Mg3Zn2CdS3Se3 (P31m), -2.4% [0001] uniaxial strain by GGA-PBEsol -> ε(0) 8.5
Rb2WS4 (Pnma) by r2SCAN+rVV10 -> ε(0) 6.7
SrGeP2S6 (P2_1) by r2SCAN+rVV10 -> ε(0) 13.6
K2AuNbO4 (Amm2) by r²SCAN -> ε(0) 27.6
LiTaO2 (P63/mmc) by HSE -> ε(0) 14.4
hexagonal lithium iodide by GGA-PBEsol -> ε(0) 5.0 [experimental value: LiI (Fm-3m): static permittivity = 16.85]
NaLiO (P6_3/mmc) by r²SCAN -> ε(0) 10.6
GaBP2 (R3m) by GGA-PBEsol (remark: doubtful) -> ε(0) 11.6
zinc-blende beryllium sulfide (F-43m), -3% strain along [001], no Poisson relaxation by PBEsol+D3(BJ)-ATM -> ε(0) 7.1
NaIO2F2 (Cmcm), (010)-plane biaxial strain: -1.2% by GGA-PBEsol -> ε(0) 8.4
BiThO3(IO3) (Pc) by r2SCAN+D4 -> ε(0) 21.8
CaBe2CS (P3m1), +3.6% equibiaxial strain in (0001), other strain components zero by GGA-PBE -> ε(0) 16.7
Ca2HgF6 (P-3m1) by r2SCAN+rVV10 -> ε(0) 7.9
ordered Cs0.5K0.5MoS3 (P1) by r²SCAN -> ε(0) 9.1
ScTlS2 (P63/mmc), +2.4% biaxial strain in the (10-10) plane, other dimensions held by GGA-PBE -> ε(0) 46.9
fluorite calcium fluoride by GGA-PBEsol -> ε(0) 8.1 [experimental value: static permittivity = 6.8 (fluorite, 298 K, colourless)]
titanium orthosilicate (F-43m) by GGA-PBEsol -> ε(0) 4.9 [experimental value: Ti0.5Si0.5O2 (alloy): static permittivity = 23 (sol-gel film calcined at 600 C, 0.5 kHz to 13 MHz, approximate)]
Sc2InN3 (P-3m1) by r²SCAN -> ε(0) 41.5
Ca2ZnN2 (I4/mmm) by r²SCAN -> ε(0) 14.1
Al3As2P (Cmc2_1) by revPBE -> ε(0) 11.1
WZ aluminum arsenide, (10-10)-plane biaxial strain: +1.2% by GGA-PBEsol -> ε(0) 11.8 [experimental value: unstrained AlAs (zincblende, F-43m): static permittivity = 10.1 (300 K)]
Ba2CuO2I (R-3m) by GGA-PBEsol -> ε(0) 8.8
CsMgBi (P4/nmm) by GGA-PBEsol (remark: doubtful) -> ε(0) 14.6
K2SnO3 (Pnma) by r²SCAN -> ε(0) 8.0